Computed values

We ran r2SCAN+SOC on holes in the valence band of α-PbF$_2$ and found that its Seebeck coefficient (1e+18 cm⁻³ doping, 900 K) is 810 μV K⁻¹, its Seebeck coefficient (1e+19 cm⁻³ doping, 900 K) is 611 μV K⁻¹, its Seebeck coefficient (1e+20 cm⁻³ doping, 900 K) is 414 μV K⁻¹ and its Seebeck coefficient (1e+21 cm⁻³ doping, 900 K) is 224 μV K⁻¹.

When electrons in the conduction band of hexagonal LiBaSb (P6$_3$/mmc) is calculated with r2SCAN+SOC (remark: The undoped crystal's own electrons and holes change the coefficient by 10 μV/K or more up to 10¹⁸ per cm³ at 900 K, and the second set's often at heavier doping and lower temperature too. Those values hang on the gap, and on giving electrons and holes the same relaxation time. r2SCAN usually makes a gap too narrow. HSE06 gives these bands a gap of 1.04 eV), the Seebeck coefficient (1e+18 cm⁻³ doping, 900 K) is -529 μV K⁻¹, the Seebeck coefficient (1e+19 cm⁻³ doping, 900 K) is -470 μV K⁻¹, the Seebeck coefficient (1e+20 cm⁻³ doping, 900 K) is -279 μV K⁻¹ and the Seebeck coefficient (1e+21 cm⁻³ doping, 900 K) is -120 μV K⁻¹.

When electrons in the conduction band of half-Heusler ZrCoBi is calculated with HSE06+SOC, the Seebeck coefficient (1e+18 cm⁻³ doping, 900 K) is -726 μV K⁻¹, the Seebeck coefficient (1e+19 cm⁻³ doping, 900 K) is -568 μV K⁻¹, the Seebeck coefficient (1e+20 cm⁻³ doping, 900 K) is -371 μV K⁻¹ and the Seebeck coefficient (1e+21 cm⁻³ doping, 900 K) is -180 μV K⁻¹.

We ran HSE06+SOC on holes in Cd3ZnO4 (Pmn21) and found that its Seebeck coefficient (1e+18 cm⁻³ doping, 900 K) is 774 μV K⁻¹, its Seebeck coefficient (1e+19 cm⁻³ doping, 900 K) is 582 μV K⁻¹, its Seebeck coefficient (1e+20 cm⁻³ doping, 900 K) is 386 μV K⁻¹ and its Seebeck coefficient (1e+21 cm⁻³ doping, 900 K) is 199 μV K⁻¹.

When electrons in CaSnO3 (R-3) is calculated with r2SCAN+SOC, the Seebeck coefficient (1e+18 cm⁻³ doping, 900 K) is -518 μV K⁻¹, the Seebeck coefficient (1e+19 cm⁻³ doping, 900 K) is -322 μV K⁻¹ and the Seebeck coefficient (1e+20 cm⁻³ doping, 900 K) is -144 μV K⁻¹.

When holes in GaAlTe3 (Cc) is calculated with HSE06+SOC, the Seebeck coefficient (1e+18 cm⁻³ doping, 900 K) is 615 μV K⁻¹, the Seebeck coefficient (1e+19 cm⁻³ doping, 900 K) is 420 μV K⁻¹, the Seebeck coefficient (1e+20 cm⁻³ doping, 900 K) is 237 μV K⁻¹ and the Seebeck coefficient (1e+21 cm⁻³ doping, 900 K) is 96 μV K⁻¹.

When holes in the valence band of tetragonal Sr$_2$Ca$_2$As$_2$O (I4/mmm) is calculated with HSE06+SOC, the Seebeck coefficient (1e+18 cm⁻³ doping, 900 K) is 648 μV K⁻¹, the Seebeck coefficient (1e+19 cm⁻³ doping, 900 K) is 450 μV K⁻¹, the Seebeck coefficient (1e+20 cm⁻³ doping, 900 K) is 258 μV K⁻¹ and the Seebeck coefficient (1e+21 cm⁻³ doping, 900 K) is 105 μV K⁻¹.

When electrons in the conduction band of orthorhombic Rb$_2$SiAs$_2$ (Ibam) is calculated with r2SCAN+SOC, the Seebeck coefficient (1e+18 cm⁻³ doping, 900 K) is -724 μV K⁻¹, the Seebeck coefficient (1e+19 cm⁻³ doping, 900 K) is -530 μV K⁻¹, the Seebeck coefficient (1e+20 cm⁻³ doping, 900 K) is -334 μV K⁻¹ and the Seebeck coefficient (1e+21 cm⁻³ doping, 900 K) is -152 μV K⁻¹.

We ran r2SCAN+SOC on electrons in the conduction band of monoclinic BaSc$_2$F$_8$ (C2/m) (remark: The electrons are so heavy that they may hop rather than move in bands, which the calculation assumes) and found that its Seebeck coefficient (1e+18 cm⁻³ doping, 900 K) is -850 μV K⁻¹, its Seebeck coefficient (1e+19 cm⁻³ doping, 900 K) is -651 μV K⁻¹, its Seebeck coefficient (1e+20 cm⁻³ doping, 900 K) is -453 μV K⁻¹ and its Seebeck coefficient (1e+21 cm⁻³ doping, 900 K) is -254 μV K⁻¹.

When holes in AgGeSbO5 (C2/c) is calculated with r2SCAN+SOC (remark: The undoped crystal's own electrons and holes change the coefficient by 10 μV/K or more up to 10¹⁸ per cm³ at 600 K and up to 10²⁰ at 900 K, and the second set's often at heavier doping and lower temperature too. Those values, of which some even have their sign reversed, hang on the gap, and on giving electrons and holes the same relaxation time. r2SCAN usually makes a gap too narrow. HSE06 gives these bands a gap of 2.05 eV; The holes are so heavy that they may hop rather than move in bands, which the calculation assumes), the Seebeck coefficient (1e+18 cm⁻³ doping, 900 K) is -436 μV K⁻¹, the Seebeck coefficient (1e+19 cm⁻³ doping, 900 K) is 87 μV K⁻¹, the Seebeck coefficient (1e+20 cm⁻³ doping, 900 K) is 457 μV K⁻¹ and the Seebeck coefficient (1e+21 cm⁻³ doping, 900 K) is 269 μV K⁻¹.

When electrons in the conduction band of tetragonal BaAl$_2$Te$_4$ (P4/nbm) is calculated with r2SCAN+SOC, the Seebeck coefficient (1e+18 cm⁻³ doping, 900 K) is -511 μV K⁻¹, the Seebeck coefficient (1e+19 cm⁻³ doping, 900 K) is -317 μV K⁻¹ and the Seebeck coefficient (1e+20 cm⁻³ doping, 900 K) is -152 μV K⁻¹.

We ran HSE06+SOC on holes in the valence band of orthorhombic Ba$_4$MgSi$_2$N$_6$ (Fddd) and found that its Seebeck coefficient (1e+18 cm⁻³ doping, 900 K) is 790 μV K⁻¹, its Seebeck coefficient (1e+19 cm⁻³ doping, 900 K) is 591 μV K⁻¹, its Seebeck coefficient (1e+20 cm⁻³ doping, 900 K) is 393 μV K⁻¹ and its Seebeck coefficient (1e+21 cm⁻³ doping, 900 K) is 192 μV K⁻¹.

We ran HSE06+SOC on holes in BaPd(PO4)2 (C2/m) and found that its Seebeck coefficient (1e+18 cm⁻³ doping, 900 K) is 780 μV K⁻¹, its Seebeck coefficient (1e+19 cm⁻³ doping, 900 K) is 581 μV K⁻¹, its Seebeck coefficient (1e+20 cm⁻³ doping, 900 K) is 382 μV K⁻¹ and its Seebeck coefficient (1e+21 cm⁻³ doping, 900 K) is 181 μV K⁻¹.

We ran r2SCAN+SOC on holes in the valence band of orthorhombic NaAlF$_4$ (Cmcm) and found that its Seebeck coefficient (1e+18 cm⁻³ doping, 900 K) is 847 μV K⁻¹, its Seebeck coefficient (1e+19 cm⁻³ doping, 900 K) is 649 μV K⁻¹, its Seebeck coefficient (1e+20 cm⁻³ doping, 900 K) is 450 μV K⁻¹ and its Seebeck coefficient (1e+21 cm⁻³ doping, 900 K) is 252 μV K⁻¹.

When holes in the valence band of rhombohedral Sb$_4$Se$_3$ (R$\bar{3}$m) is calculated with r2SCAN+SOC (remark: The undoped crystal's own electrons and holes change the coefficient by 10 μV/K or more up to 10¹⁹ per cm³ at 300 K, up to 10²⁰ at 600 K and up to 10²⁰ at 900 K, and the second set's often at heavier doping and lower temperature too. Those values, of which some even have their sign reversed, hang on the gap, and on giving electrons and holes the same relaxation time. r2SCAN usually makes a gap too narrow. HSE06 gives these bands a gap of 0.04 eV), the Seebeck coefficient (1e+19 cm⁻³ doping, 900 K) is 13 μV K⁻¹, the Seebeck coefficient (1e+20 cm⁻³ doping, 900 K) is 94 μV K⁻¹ and the Seebeck coefficient (1e+21 cm⁻³ doping, 900 K) is 52 μV K⁻¹.

We ran r2SCAN+SOC on electrons in Sc2GeTe4 (C2/m) (remark: The undoped crystal's own electrons and holes change the coefficient by 10 μV/K or more up to 10¹⁹ per cm³ at 600 K and up to 10²⁰ at 900 K, and the second set's often at heavier doping and lower temperature too. Those values hang on the gap, and on giving electrons and holes the same relaxation time. r2SCAN usually makes a gap too narrow. HSE06 gives these bands a gap of 0.66 eV) and found that its Seebeck coefficient (1e+18 cm⁻³ doping, 900 K) is -89 μV K⁻¹, its Seebeck coefficient (1e+19 cm⁻³ doping, 900 K) is -174 μV K⁻¹, its Seebeck coefficient (1e+20 cm⁻³ doping, 900 K) is -260 μV K⁻¹ and its Seebeck coefficient (1e+21 cm⁻³ doping, 900 K) is -102 μV K⁻¹.

When electrons in the conduction band of orthorhombic perovskite ZnGeO$_3$ is calculated with r2SCAN+SOC, the Seebeck coefficient (1e+18 cm⁻³ doping, 900 K) is -463 μV K⁻¹, the Seebeck coefficient (1e+19 cm⁻³ doping, 900 K) is -269 μV K⁻¹ and the Seebeck coefficient (1e+20 cm⁻³ doping, 900 K) is -105 μV K⁻¹.

We ran r2SCAN+SOC on electrons in BiScO3 (Pnma) and found that its Seebeck coefficient (1e+18 cm⁻³ doping, 900 K) is -786 μV K⁻¹, its Seebeck coefficient (1e+19 cm⁻³ doping, 900 K) is -588 μV K⁻¹, its Seebeck coefficient (1e+20 cm⁻³ doping, 900 K) is -389 μV K⁻¹ and its Seebeck coefficient (1e+21 cm⁻³ doping, 900 K) is -192 μV K⁻¹.

We ran r2SCAN+SOC on holes in Li5AlS4 (P21/m) and found that its Seebeck coefficient (1e+18 cm⁻³ doping, 900 K) is 733 μV K⁻¹, its Seebeck coefficient (1e+19 cm⁻³ doping, 900 K) is 535 μV K⁻¹, its Seebeck coefficient (1e+20 cm⁻³ doping, 900 K) is 340 μV K⁻¹ and its Seebeck coefficient (1e+21 cm⁻³ doping, 900 K) is 170 μV K⁻¹.

We ran HSE06+SOC on holes in the valence band of hexagonal Na$_3$Bi (P6$_3$/mmc) and found that its Seebeck coefficient (1e+18 cm⁻³ doping, 900 K) is -46 μV K⁻¹, its Seebeck coefficient (1e+19 cm⁻³ doping, 900 K) is -12 μV K⁻¹, its Seebeck coefficient (1e+20 cm⁻³ doping, 900 K) is 165 μV K⁻¹ and its Seebeck coefficient (1e+21 cm⁻³ doping, 900 K) is 102 μV K⁻¹.

We ran HSE06+SOC on electrons in the conduction band of triclinic C$_6$H$_5$NO$_7$PbS (P$\bar{1}$) (remark: The electrons are so heavy that they may hop rather than move in bands, which the calculation assumes) and found that its Seebeck coefficient (1e+18 cm⁻³ doping, 900 K) is -754 μV K⁻¹, its Seebeck coefficient (1e+19 cm⁻³ doping, 900 K) is -556 μV K⁻¹, its Seebeck coefficient (1e+20 cm⁻³ doping, 900 K) is -357 μV K⁻¹ and its Seebeck coefficient (1e+21 cm⁻³ doping, 900 K) is -155 μV K⁻¹.

When electrons in the conduction band of tetragonal ZnGa$_2$S$_4$ (P$\bar{4}$2m) is calculated with HSE06+SOC, the Seebeck coefficient (1e+18 cm⁻³ doping, 900 K) is -476 μV K⁻¹, the Seebeck coefficient (1e+19 cm⁻³ doping, 900 K) is -285 μV K⁻¹ and the Seebeck coefficient (1e+20 cm⁻³ doping, 900 K) is -146 μV K⁻¹.

We ran r2SCAN+SOC on holes in the valence band of tetragonal BaSeS$_2$ (P$\bar{4}$2$_1$m) and found that its Seebeck coefficient (1e+18 cm⁻³ doping, 900 K) is 769 μV K⁻¹, its Seebeck coefficient (1e+19 cm⁻³ doping, 900 K) is 572 μV K⁻¹, its Seebeck coefficient (1e+20 cm⁻³ doping, 900 K) is 375 μV K⁻¹ and its Seebeck coefficient (1e+21 cm⁻³ doping, 900 K) is 189 μV K⁻¹.

We ran r2SCAN+SOC on electrons in the conduction band of orthorhombic Mg$_4$Se$_3$S (Pmn2$_1$) and found that its Seebeck coefficient (1e+18 cm⁻³ doping, 900 K) is -451 μV K⁻¹, its Seebeck coefficient (1e+19 cm⁻³ doping, 900 K) is -258 μV K⁻¹ and its Seebeck coefficient (1e+20 cm⁻³ doping, 900 K) is -98 μV K⁻¹.